ScAlCO (#186), T = 600 K by r2SCAN meta-GGA -> cutoff frequency for 50% of the phonon heat transport 136 cm-1, cutoff frequency for 90% of the phonon heat transport 313 cm-1
chalcopyrite NaPN2 (I-42d), at 600 K by r2SCAN meta-GGA -> cutoff frequency for 50% of the phonon heat transport 100 cm-1, cutoff frequency for 90% of the phonon heat transport 439 cm-1
Dy2CdS4 (Fd-3m), at 600 K by r²SCAN+rVV10 -> cutoff frequency for 50% of the phonon heat transport 27 cm-1, cutoff frequency for 90% of the phonon heat transport 97 cm-1
AuAl5S8 (#216), T = 300 K by r2SCAN meta-GGA -> cutoff frequency for 50% of the phonon heat transport 125 cm-1, cutoff frequency for 90% of the phonon heat transport 232 cm-1
NaInO2 (#166), T = 300 K by r2SCAN meta-GGA -> cutoff frequency for 50% of the phonon heat transport 98 cm-1, cutoff frequency for 90% of the phonon heat transport 192 cm-1
Zn3(AsO4)2 (#14), T = 300 K by r2SCAN meta-GGA -> cutoff frequency for 50% of the phonon heat transport 52 cm-1, cutoff frequency for 90% of the phonon heat transport 264 cm-1
NiTiF6 (R-3), at 600 K by r²SCAN+U -> cutoff frequency for 50% of the phonon heat transport 75 cm-1, cutoff frequency for 90% of the phonon heat transport 276 cm-1
FeNbS5 (#11), T = 300 K by r²SCAN+rVV10 -> cutoff frequency for 50% of the phonon heat transport 54 cm-1, cutoff frequency for 90% of the phonon heat transport 164 cm-1
Gd2O2Se (#164), T = 300 K by r2SCAN meta-GGA -> cutoff frequency for 50% of the phonon heat transport 77 cm-1, cutoff frequency for 90% of the phonon heat transport 129 cm-1
gamma-InSe, T = 300 K by r²SCAN+rVV10 -> cutoff frequency for 50% of the phonon heat transport 41 cm-1, cutoff frequency for 90% of the phonon heat transport 75 cm-1
LaAs2P3 (#11), T = 600 K by r2SCAN meta-GGA -> cutoff frequency for 50% of the phonon heat transport 56 cm-1, cutoff frequency for 90% of the phonon heat transport 201 cm-1
melilite-type Dy2Be2GeO7, T = 600 K by r2SCAN meta-GGA -> cutoff frequency for 50% of the phonon heat transport 51 cm-1, cutoff frequency for 90% of the phonon heat transport 259 cm-1
Zn2FeCr3O8 (#166), T = 600 K by r²SCAN+U -> cutoff frequency for 50% of the phonon heat transport 72 cm-1, cutoff frequency for 90% of the phonon heat transport 217 cm-1
wurtzite MnO (#186), T = 300 K by r²SCAN+U -> cutoff frequency for 50% of the phonon heat transport 75 cm-1, cutoff frequency for 90% of the phonon heat transport 138 cm-1
AgCrZrS4 (P2/m), at 300 K by r2SCAN meta-GGA -> cutoff frequency for 50% of the phonon heat transport 118 cm-1, cutoff frequency for 90% of the phonon heat transport 253 cm-1
Ca3GeN3 (R-3), at 600 K by r2SCAN meta-GGA -> cutoff frequency for 50% of the phonon heat transport 71 cm-1, cutoff frequency for 90% of the phonon heat transport 191 cm-1
BaCr2(P2O7)2 (#2), T = 300 K by r²SCAN+U -> cutoff frequency for 50% of the phonon heat transport 80 cm-1, cutoff frequency for 90% of the phonon heat transport 293 cm-1
HfAuAl (#216), T = 600 K by r2SCAN meta-GGA -> cutoff frequency for 50% of the phonon heat transport 58 cm-1, cutoff frequency for 90% of the phonon heat transport 101 cm-1
CaZrO3 (#63), T = 600 K by r2SCAN meta-GGA -> cutoff frequency for 50% of the phonon heat transport 122 cm-1, cutoff frequency for 90% of the phonon heat transport 355 cm-1
BaAu2O4 (#88), T = 600 K by r2SCAN meta-GGA -> cutoff frequency for 50% of the phonon heat transport 47 cm-1, cutoff frequency for 90% of the phonon heat transport 111 cm-1
MgIn2Te4 (R-3m), at 300 K by r²SCAN+rVV10 -> cutoff frequency for 50% of the phonon heat transport 34 cm-1, cutoff frequency for 90% of the phonon heat transport 60 cm-1
SrSiF (#166), T = 300 K by r2SCAN meta-GGA -> cutoff frequency for 50% of the phonon heat transport 62 cm-1, cutoff frequency for 90% of the phonon heat transport 175 cm-1
Ca2Ge3O8 (#12), T = 300 K by r2SCAN meta-GGA -> cutoff frequency for 50% of the phonon heat transport 72 cm-1, cutoff frequency for 90% of the phonon heat transport 207 cm-1
Sr2Cr3O8 (P-1), at 300 K by r²SCAN+U -> cutoff frequency for 50% of the phonon heat transport 60 cm-1, cutoff frequency for 90% of the phonon heat transport 182 cm-1